DFT results

Task: estimate the r2SCAN result for Li₂₀Si₃P₃S₂₃Cl (Pm).
Answer: computed bandgap 2.65 eV

Task: estimate the HSE06 result for Pd₅ZnS (P4/mmm).
Answer: computed bandgap 0.00 eV

Q: What does BLYP give for Fe₅Zn (P4/mmm)?
A: The computed bandgap is 0.00 eV.

Task: estimate the HISS result for C₆H₄F₈N₂O₆ (P1̄) (+1.6% equibiaxial strain in (100)).
Answer: computed bandgap 7.34 eV

Task: estimate the HSE06 result for SnSi₂ (Imma) (-1.5% equibiaxial strain in (001)).
Answer: computed bandgap 0.00 eV

Q: What does r2SCAN give for SnWSSe3 (Pm)?
A: The computed bandgap is 0.00 eV.

Task: estimate the r2SCAN+rVV10 result for Ni₂Se (Cmcm).
Answer: computed bandgap 0.00 eV

Task: estimate the evGW@r2SCAN result for Sc₆TeO₁₂ (R3̄) (under an applied pressure of 12 GPa).
Answer: computed bandgap 7.12 eV

Q: What does r2SCAN+rVV10 give for C₁₂H₁₈Cl₃NO₂Si₂Ti (P1̄)?
A: The computed bandgap is 2.10 eV.

Q: What does LDA give for ZnScSe₂ (R3̄m) (lattice fixed to that of MgScSe₂)?
A: The computed bandgap is 0.00 eV.

Q: What does r2SCAN give for Fe₂Al₂Si₃ (Cmcm)?
A: The computed bandgap is 0.00 eV.

Q: What does HSE06 give for the (100) surface of CaZnGa3 (I4mm) (4.1 Å film)?
A: The computed bandgap is 0.00 eV.

Task: estimate the HISS+SOC result for InAlP₂ (I4̄2d) (-1.5% equibiaxial strain in (001)).
Answer: computed bandgap 2.61 eV
Measurements on Al0.5In0.5P (alloy, F-43m) find a smallest direct gap of 2.61 eV (film, 6e+17 carriers per cm³, p-type cladding layer in laser structure, photoreflectance).

Task: estimate the r2SCAN result for GeSi₅ (C222) (-1.5% equibiaxial strain in (001)).
Answer: computed bandgap 0.49 eV

Task: estimate the r2SCAN result for Be₂BO₃H (R3̄c) (+1.5% equibiaxial strain in (0001)).
Answer: computed bandgap 6.59 eV

Task: estimate the HSE06 result for LiSnSi₃P₄ (C2/m).
Answer: computed bandgap 1.07 eV

Task: estimate the HSE06 result for Ba₂Ir₃O₉ (I23).
Answer: computed bandgap 0.00 eV

Task: estimate the DD-RSH-CAM with spin-orbit coupling result for LaF3 (Pmmn).
Answer: computed bandgap 11.72 eV
In the lab, LaF3 (P-3c1) shows a band gap of 9.7 eV.

Task: estimate the r2SCAN result for CoMoN₂ (P6₃/mmc).
Answer: computed bandgap 0.00 eV

Task: estimate the HSE06 result for Sr₃Lu₂O₆ (I4/mmm).
Answer: computed bandgap 4.23 eV

Q: What does HSE06 give for SnTa₂O₆ (P31m)?
A: The computed bandgap is 3.08 eV.

Task: estimate the r2SCAN+U+rVV10 result for Fe₂PtCl₈ (C2/m).
Answer: computed bandgap 1.93 eV

Q: What does HSE06 give for SrV(PO₄)₂ (P1̄)?
A: The computed bandgap is 3.23 eV.

Task: estimate the HISS result for V2CrTi (P4/mmm).
Answer: computed bandgap 0.00 eV

Task: estimate the HSE06 result for the (100) surface of CoSi (Pnma) (5.3 Å film).
Answer: computed bandgap 0.00 eV

Task: estimate the r2SCAN result for Ca₃GaGe₃ (Imm2).
Answer: computed bandgap 0.00 eV

Q: What does HSE06 give for Na₂SmAcTe₄ (P2/m) (remark: 4f levels left out)?
A: The computed bandgap is 2.01 eV.

Task: estimate the r2SCAN result for In₅N₃P₂ (R3m).
Answer: computed bandgap 0.00 eV

Q: What does HSE06 give for CaCoSnO₄ (Imma)?
A: The computed bandgap is 3.16 eV.

Q: What does HSE06 give for Sr2HoNbO6 (I4/m) (remark: 4f levels left out)?
A: The computed bandgap is 4.89 eV.

Task: estimate the r2SCAN+D3(BJ)-ATM result for LaAlIn₂O₆ (R3̄).
Answer: computed bandgap 3.15 eV

Task: estimate the r2SCAN+rVV10 result for Rb3Tl3CdBr8 (R-3m).
Answer: computed bandgap 3.58 eV